{"compound": "In2GaAl2N5", "space_group": "R3m", "method": "r²SCAN", "electron effective mass [m_e]": 0.16}
{"compound": "triclinic C8H11N7O5", "space_group": "P-1", "method": "r²SCAN+rVV10", "electron effective mass [m_e]": 12.00}
{"compound": "monoclinic Hf2(PO4)2(SeO4)", "space_group": "Cc", "method": "r²SCAN", "electron effective mass [m_e]": 1.90}
{"compound": "orthorhombic CuHgSCl", "space_group": "Pmma", "method": "r²SCAN+rVV10", "electron effective mass [m_e]": 0.39}
{"compound": "monoclinic LiTlSnF4", "space_group": "P21/m", "method": "r²SCAN", "electron effective mass [m_e]": 1.50}
{"compound": "triclinic C18H10Cl2O2S2", "space_group": "P-1", "system": "uniaxial [100] strain of -1.5%", "method": "r²SCAN+D3(BJ)", "remark": "doubtful: the cell isn't fully relaxed", "electron effective mass [m_e]": 6.29}
{"compound": "KPuBr4", "space_group": "C2/m", "method": "r²SCAN+rVV10", "electron effective mass [m_e]": 7.30}
{"compound": "monoclinic CaAs2N4", "space_group": "Cc", "method": "PBEsol", "electron effective mass [m_e]": 0.37}
{"compound": "monoclinic FeAsSe", "space_group": "P21", "method": "r²SCAN", "electron effective mass [m_e]": 3.90}
{"compound": "monoclinic Hg2GeF8", "space_group": "C2/m", "method": "r²SCAN", "electron effective mass [m_e]": 0.43}
{"compound": "MgIn2GeN4", "space_group": "I-42m", "method": "TM", "electron effective mass [m_e]": 0.11}
{"compound": "CsRbNa2S2", "space_group": "P4mm", "method": "r²SCAN+rVV10", "electron effective mass [m_e]": 0.31}
{"compound": "rhombohedral Ga3Al4P6As", "space_group": "R3m", "method": "r²SCAN+rVV10", "electron effective mass [m_e]": 0.34}
{"compound": "orthorhombic AlVO4", "space_group": "C2221", "method": "r²SCAN", "electron effective mass [m_e]": 4.10}
{"compound": "tetragonal La2CoTi3O10", "space_group": "I-4m2", "method": "r²SCAN+U", "electron effective mass [m_e]": 0.69}
{"compound": "hexagonal GdCuO2", "space_group": "P63/mmc", "method": "r²SCAN", "electron effective mass [m_e]": 1.10}